First-principles data

crystal  space group  theory  calculated lowest direct bandgap [eV]  calculated band gap including spin-orbit coupling [eV]  D$_{calc}$ [g/cm³]  E$_{compound}$ − E$_{competing}$ phases [meV per atom]
orthorhombic AuSi$_{2}$P$_{3}$  Cmc2$_{1}$  HSEsol  1.70  1.36  5.14  12